We ran PBE+U on cubic KGd₃F₁₀ (space group Fm3̄m) (remark: another spin order may be lower) and found that its net moment per formula unit is 21.0 μB.
When orthorhombic HgMnGeS₃ (space group Cmcm) is calculated with r2SCAN, the net moment per formula unit is 0.00 μB.
When monoclinic NaScCrO₄ (space group P2₁) is calculated with r2SCAN (remark: another spin order may be lower), the net moment per formula unit is 2.00 μB.
When tetragonal Sr₂CrTcO₆ (space group P4/mmm) is calculated with r2SCAN, the net moment per formula unit is 0.00 μB.
When CeGa (space group Cmcm) is calculated with LDA, the net moment per formula unit is 0.65 μB.
When tetragonal Cs₅AuSn₄ (space group P4̄m2) is calculated with r2SCAN, the net moment per formula unit is 0.00 μB.
When hexagonal SrGaC₃ (space group P6/mmm) is calculated with r2SCAN, the net moment per formula unit is 0.00 μB.
We ran r2SCAN on orthorhombic Yb₂PtS₄ (space group Cmmm) (remark: the magnetic order is undecided) and found that its net moment per formula unit is 0.00 μB.
We ran r²SCAN+rVV10 on tetragonal Y₂ScNi₂Bi₅ (space group I4̄m2) and found that its net moment per formula unit is 0.00 μB.
When YbCu2Mo3O12 (space group P21/m) is calculated with r²SCAN+U, the net moment per formula unit is 2.00 μB.
When hexagonal Mn₂P (space group P6̄2m) is calculated with PBE, the net moment per formula unit is 3.48 μB.
When Ta2B (space group Fddd) is calculated with r2SCAN, the net moment per formula unit is 0.00 μB.
We ran r2SCAN on monoclinic La₂Ti₃O₉ (space group P2/m) and found that its net moment per formula unit is 0.00 μB.
When orthorhombic NiSbAs (space group Pbca) is calculated with r2SCAN, the net moment per formula unit is 0.00 μB.
When tetragonal Ruddlesden-Popper Sr₃Hf₂O₇ is calculated with r2SCAN, the net moment per formula unit is 0.00 μB.
When orthorhombic BaThO₃ (space group Pnma) is calculated with r2SCAN, the net moment per formula unit is 0.00 μB.